formula, space group, case, theory, remark, result
Sr4SbAsO, I4mm, As vacancy, r²SCAN+rVV10 with HSE06 band edges, -, transition level above valence band (+3/+2) 0.05 eV; transition level below conduction band (+3/+2) 1.69 eV; transition level above valence band (+2/+1) 0.86 eV; transition level below conduction band (+2/+1) 0.88 eV; transition level above valence band (+1/0) 1.73 eV; transition level below conduction band (+1/0) 0.01 eV
Ca5Ge3O11, P-1, "Sb substitutional on Ge (SbGe), Wyckoff position 2i (0.21, 0.21, 0.02)", HSE06, -, transition level above valence band (+1/-1) 3.23 eV; transition level below conduction band (+1/-1) 1.96 eV
C16H13ClO2S, P-1, "F substitutional on O (FO), Wyckoff position 2i (0.31, 0.68, 0.3)", HSE06, -, transition level above valence band (+1/0) 0.90 eV; transition level below conduction band (+1/0) 2.57 eV; transition level above valence band (0/-1) 1.65 eV; transition level below conduction band (0/-1) 1.83 eV
Ca3AsCl3, Pm-3m, H interstitial defect (H_i), HSE06, -, transition level above valence band (+1/-1) 1.41 eV; transition level below conduction band (+1/-1) 1.31 eV
Sr3P6O6N8, P-3, H interstitial defect (H_i), DD-RSH-CAM, -, transition level above valence band (+1/-1) 3.83 eV; transition level below conduction band (+1/-1) 3.54 eV
zinc aluminum selenide, I-4, antisite Al on the Zn sublattice (AlZn), DD-RSH-CAM, -, transition level above valence band (+1/-1) 3.50 eV; transition level below conduction band (+1/-1) 0.41 eV
La2O2Se, P-3m1, interstitial O, r²SCAN with HSE06 band edges, further charges may be stable, transition level above valence band (0/-2) 0.73 eV; transition level below conduction band (0/-2) 2.65 eV
alpha-magnesium antimonide, -, "Al substitutional on Mg (AlMg), Wyckoff position 2d (1/3, 2/3, 0.37)", r²SCAN+rVV10 with HSE06 band edges, -, transition level above valence band (+1/0) 0.62 eV; transition level below conduction band (+1/0) 0.00 eV
zinc-blende CdTe, F-43m, As on Te's site next to a vacancy of Cd, r²SCAN, As_Te–v_Cd(+3) can rearrange into a lower defect; As_Te–v_Cd(+2) can rearrange into a lower defect; As_Te–v_Cd can rearrange into a lower defect, transition level above valence band (+3/+2) 0.21 eV
BaGeSi3O9, P-6c2, K substitutional on Ba (KBa), r²SCAN with HSE06 band edges, further charges may be stable, transition level above valence band (0/-1) 1.31 eV; transition level below conduction band (0/-1) 4.69 eV
CaAlTaO5, C2/c, W on Ta's site, HSE06, -, transition level above valence band (+1/0) 3.73 eV; transition level below conduction band (+1/0) 1.82 eV; transition level above valence band (0/-1) 4.47 eV; transition level below conduction band (0/-1) 1.07 eV; transition level above valence band (-1/-2) 5.29 eV; transition level below conduction band (-1/-2) 0.26 eV
hafnium zirconium sulfide (Hf3ZrS8), R-3m, H interstitial defect (H_i), HSE06, -, transition level above valence band (+1/0) 1.68 eV; transition level below conduction band (+1/0) 0.02 eV
CaGe(BO3)2, R-3, B vacancy (VB), HSE06, -, transition level above valence band (+2/+1) 1.21 eV; transition level below conduction band (+2/+1) 5.49 eV; transition level above valence band (+1/-1) 3.20 eV; transition level below conduction band (+1/-1) 3.50 eV; transition level above valence band (-1/-2) 3.44 eV; transition level below conduction band (-1/-2) 3.26 eV
strontium scandium gallium sulfide (Sr2ScGaS5), Cmc21, antisite Ga on the Sc sublattice (GaSc), r²SCAN with HSE06 band edges, -, transition level above valence band (+1/0) 0.46 eV; transition level below conduction band (+1/0) 2.47 eV; transition level above valence band (0/-1) 2.56 eV; transition level below conduction band (0/-1) 0.37 eV; transition level above valence band (-1/-2) 2.80 eV; transition level below conduction band (-1/-2) 0.13 eV
hexaindium heptasulfide, P21/m, "Cl substitutional on S (ClS), 2e Wyckoff site, (x, y, z) = (0.83, 0.25, 0.97)", HSE06, -, transition level above valence band (+1/0) 0.81 eV; transition level below conduction band (+1/0) 0.00 eV
half-Heusler NbRuSb, F-43m, Se substitutional on Sb (SeSb), DD-RSH-CAM, further charges may be stable, transition level above valence band (+1/0) 0.82 eV; transition level below conduction band (+1/0) 0.00 eV
chalcopyrite-ordered InGaAs2, -, antisite As on the Ga sublattice (AsGa), r²SCAN+rVV10 with HSE06 band edges, further charges may be stable, transition level above valence band (+2/+1) 0.35 eV; transition level below conduction band (+2/+1) 0.51 eV; transition level above valence band (+1/0) 0.73 eV; transition level below conduction band (+1/0) 0.13 eV
Tm6UO12, R-3, interstitial Tm, HSE06, 4f levels left out, transition level above valence band (+3/+2) 1.97 eV; transition level below conduction band (+3/+2) 1.75 eV
amorphous La2Si2O7, -, "Yb on La's site, mean over sites", HSE06, this method failed its lab check; a learned potential made the glass, transition level above valence band (0/-1) 4.21 eV; transition level below conduction band (0/-1) 1.63 eV
MgCdO2, Cm, "F on O's site, site 2a at 0.31 0 0.46", HSE06, -, transition level above valence band (+1/0) 2.36 eV; transition level below conduction band (+1/0) 0.06 eV
tantalum pentoxide, Cm, "O vacancy (VO), site 2a: 0.32 0 0.16", r²SCAN with HSE06 band edges, further charges may be stable, transition level above valence band (+2/0) 3.82 eV; transition level below conduction band (+2/0) 0.82 eV
silver copper sulfide, Pnma, H interstitial defect (H_i), DD-RSH-CAM, -, transition level above valence band (+1/-1) 0.84 eV; transition level below conduction band (+1/-1) 0.51 eV
zinc-blende indium phosphide, -, complex formed by a Si substitutional on In and the In vacancy (SiIn–VIn), r²SCAN, Si_In–v_In can rearrange into a lower defect, transition level above valence band (0/-1) 0.26 eV; transition level above valence band (-1/-2) 0.50 eV
silver cadmium phosphide (Ag2Cd3P10), R3m, "O substitutional on P (OP), Wyckoff 9b, (x, y, z) = (0.18, 0.82, 0.24)", HSE06, -, transition level above valence band (+1/-1) 0.97 eV; transition level below conduction band (+1/-1) 0.56 eV